Calculated properties

r²SCAN predicts that Pd2SbHg (space group Fm-3m) has a unit cell volume (Z = 4) of 292.7 Å³ and a volume per atom of 18.29 Å³. PET-OMAD-S (machine-learned potential) gives In₅AlSb₆ (space group P3m1) a volume of the conventional unit cell (12 atoms) of 403.4 Å³ and a volume per atom of 33.62 Å³. r2SCAN+rVV10 predicts that Ni₄RuTa₃Te₄ (space group P2/m) has a cell volume V of 916.8 Å³ and a number of formula units Z of 4. r2SCAN+U predicts that CuCrRuO6 (space group Cc) has a unit-cell volume of 371.5 Å³ and a number of formula units Z of 4. r²SCAN gives Ga₄SnBi (space group F4̄3m) a unit cell volume of 528.0 Å³, a number of atoms in the cell of 24 and a volume per atom of 22.00 Å³. r2SCAN+rVV10 gives NaCeIn₄S₈ (space group R3m) a volume of the unit cell (hexagonal axes, 42 atoms) of 1029 Å³. r²SCAN predicts that HfPd₆Ga (space group P4/mmm) has a unit cell volume (8 atoms) of 122.2 Å³ and a volume per atom of 15.27 Å³. optB86b-vdW predicts that ZrSe (space group Cmcm) has a volume of the conventional unit cell (8 atoms) of 158.1 Å³. OFR2 gives V₂InN (space group P6₃/mmc) a cell volume V (8 atoms) of 103.3 Å³. r2SCAN+rVV10 predicts that MgAu₂S₂ (space group I4/mmm) has a cell volume V of 406.4 Å³, a number of atoms in the cell of 20 and a volume per atom of 20.32 Å³. GGA-PBEsol predicts that TaNbO₄ (space group Pmmm) has a volume of the unit cell of 139.8 Å³ and a number of formula units Z of 2. revPBE gives FeMgO₂ (space group C2/m) (remark: not the ground state) a unit cell volume (Z = 2) of 81.04 Å³. GFN1-xTB (tight binding) gives beryllium telluride (BeTe) (space group F4̄3m) a volume of the conventional unit cell of 171.3 Å³ and a number of atoms in the cell of 8. r²SCAN gives CaZnHf₂N₄ (space group P2/m) a conventional cell volume (Z = 2) of 200.8 Å³ and a volume per atom of 12.55 Å³. r²SCAN gives In₃AlP₂Sb₂ (space group Amm2) a volume of the unit cell of 917.5 Å³, a number of formula units Z of 4 and a volume per atom of 28.67 Å³. MACE-MPA-0 (machine-learned potential) gives spinel LiV₂O₄ a volume of the unit cell of 618.7 Å³ and a number of formula units Z of 8. LAK gives Li₂MgGa (space group Fm3̄m) a unit cell volume of 263.2 Å³ and a number of atoms in the cell of 16. AM05 gives NaBaTiBiO₆ (space group F4̄3m) a volume of the conventional unit cell (Z = 4) of 530.9 Å³ and a volume per atom of 13.27 Å³. r²SCAN predicts that Hg₄OF₆ (space group P4̄3m) has a unit cell volume (Z = 1) of 176.0 Å³ and a volume per atom of 16.00 Å³. r2SCAN+rVV10 gives diamond-cubic Ge (space group Fd-3m) a conventional cell volume of 182.1 Å³ and a number of atoms in the cell of 8. PET-OMat-S (machine-learned potential) gives Mo₂Ir (space group P6̄m2) a unit-cell volume (Z = 2) of 92.26 Å³ and a volume per atom of 15.38 Å³. MACE-MPA-0 (machine-learned potential) gives Zn₃HgSn₈ (space group Pm3̄m) a cell volume V of 321.3 Å³ and a number of formula units Z of 1. r²SCAN gives Ga2AlBAs4 (space group R3m) a unit-cell volume (hexagonal axes, Z = 3) of 493.0 Å³ and a volume per atom of 20.54 Å³. r2SCAN+U gives TlCuO2 (space group R-3m) a cell volume V (hexagonal axes, 12 atoms) of 182.5 Å³ and a volume per atom of 15.21 Å³. DFT-LDA predicts that UAs (space group Fm-3m) has a unit cell volume of 178.4 Å³ and a number of formula units Z of 4. r²SCAN gives Mg6InGa2 (space group Immm) a unit-cell volume of 769.3 Å³ and a number of formula units Z of 4. optB88-vdW predicts that rock-salt HfN (space group Fm-3m) has a volume of the unit cell (Z = 4) of 92.18 Å³. PET-OMat-S (machine-learned potential) predicts that Ca₂VO₄ (space group Pbam) has a volume of the conventional unit cell of 172.8 Å³, a number of atoms in the cell of 14 and a volume per atom of 12.34 Å³. HSE gives SnPb₂SiO₈ (space group P2/m) a conventional cell volume of 141.0 Å³ and a number of formula units Z of 1. DFT-LDA predicts that B2 PdCu (space group Pm-3m) has a unit cell volume of 25.27 Å³ and a number of atoms in the cell of 2. r2SCAN+D3(BJ)-ATM predicts that Mg2Pd3Sn (space group P-3m1) has a volume of the unit cell of 97.20 Å³, a number of atoms in the cell of 6 and a volume per atom of 16.20 Å³. PBE+D3(BJ) predicts that InAlSb₂ (space group P4̄m2) has a unit cell volume of 128.7 Å³ and a number of atoms in the cell of 4.